## tetragonal BeZnSi₂As₄ (I4̄), P_Si defect, Wyckoff 2d, x = 0, y = 0.5, z = 0.75, most favourable chemical potentials for this defect
r2SCAN with HSE06 band edges results
charge-state +1 formation energy (EF at the VB maximum): 0.21 eV
charge-state 0 formation energy (EF at the VB maximum): 1.56 eV
charge-state -1 formation energy (EF at the VB maximum): 3.25 eV